DFT results

formula; method; valence offset (film less substrate) [eV]; conduction offset (film less substrate) [eV]
Fm-3m LiCl(100) on Immm Li2PdO2(001); r2SCAN+rVV10 with HSE06 band edges; -2.45; 2.19